Computed values

* iron sesquisulfide [Cmc21]: r²SCAN+rVV10 heat of formation -0.44 eV per atom
* GeSiC2 [P-4m2], under an applied pressure of 4 GPa: DFT (PBEsol) total (electronic + ionic) dielectric constant 10.6
* Sr2AgAuO4 [C2/m], neutral silver-on-strontium antisite defect (AgSr), 24-site supercell: MS0 maximum spin magnetic moment on a single atom 0.225 Bohr magnetons
* CaYSb [I4/mmm]: r²SCAN+rVV10 ρλ along the worst axis 135 ×10⁻¹⁶ Ω m², spin polarization of the current 19 %
* ditantalum carbide [Pnma], (100) slab, outermost layer Ta, subsurface C: r2SCAN meta-GGA workfunction 3.77 eV
* ZrPd2Al [Fm-3m], constrained to the ZrPd2In lattice: HSE12 frequency of the lowest Γ-point optical mode (negative values denote imaginary frequencies) -35.04 cm-1
* Ca3Cr2O7 [I4/mmm]: r2SCAN meta-GGA Néel point 203 K, MFA critical temperature Tc 360 K, Weiss temperature -293 K, magnon bandwidth 111 meV, highest magnon speed 36 km/s
* La3MgAl2 [P-3m1]: r2SCAN meta-GGA ε2^inter(3 eV) 11, ε2^inter(5 eV) 3.4
* Ra2PdV2O8 [C2/m]: r2SCAN meta-GGA heat of formation -2.61 eV per atom
* V2Ni9Sb [P4/mmm]: r2SCAN meta-GGA density of states at the Fermi energy 0.82 per eV per atom
* SrScPt2In [I-4m2]: r2SCAN meta-GGA theoretical band gap Eg 0.00 eV
* Ta3W5 [Im-3m]: r2SCAN meta-GGA shear modulus of elasticity 103 GPa, elastic modulus 274 GPa, ν 0.33, crystallographic density Dx 18.4 g/cm3, bulk modulus under hydrostatic loading 276 GPa, universal anisotropy index A^U 0.14
* yttrium dialuminide [Fd-3m]: r²SCAN+rVV10 B0 87 GPa; vs experimental value: bulk modulus = 80 GPa
* Sr2MnTeO6 [I4/m], (100) slab, d_slab = 11.2 Å: optPBE-vdW (remark: not the ground state) total magnetic moment per atom 0.40 Bohr magnetons per atom
* Rh2In2Sn [P-3m1], +1.5% biaxial strain in the (0001) plane: r2SCAN meta-GGA out-of-plane strain ε⊥ for the (0001) orientation -1.050 %
* Nd2Ni2Ga [Immm]: Meep, on r²SCAN wire-grid polarization extinction ratio (PER) at 193 nm 14.5 dB, wire grid polariser transmission at 193 nm 27 %
* Zr3NbAl2C2 [P3m1], +2% biaxial strain in (0001), no Poisson relaxation: MS2 average DOS within approximately ±0.2 eV of the Fermi level 0.374 states/eV per atom
* In3SbAsP [Cm], carriers: electrons: HSE06 with spin-orbit coupling where it matters, over all directions conduction-band effective mass 0.04 mₑ
* Hg3ZnSe2Te2 [Amm2]: HISS atomic volume 30.0 Å³/atom
* Rb3Ag3Sb2 [R-3m]: DFT (PBEsol) mean high-frequency relative permittivity 8.231, long-wavelength index of refraction (isotropic average) 2.869
* YVGe3 [P63/mmc]: r2SCAN meta-GGA Ge–Ge nearest-neighbor distance 2.51 Å, nearest-neighbour V–Ge distance 2.53 Å, nearest-neighbour Y–Ge distance 3.09 Å
* RhTe2 in contact with 6H-SiC (0001): r²SCAN with HSE06 band edges (remark: this method failed its lab check) electron injection barrier 1.10 eV, hole injection barrier 1.81 eV
* PtCu4Au4 [I4/mmm]: r2SCAN meta-GGA abs. cross section per particle volume (small sphere in water, 400–700 nm) 23 μm²/μm³, abs. cross section per particle volume (small sphere in water, 700–1350 nm) 3.6 μm²/μm³
* LiAmVF6 [P-31c]: r²SCAN+U nearest-neighbour Li–F distance 2.02 Å, nearest-neighbour V–F distance 2.03 Å, nearest-neighbour Am–F distance 2.35 Å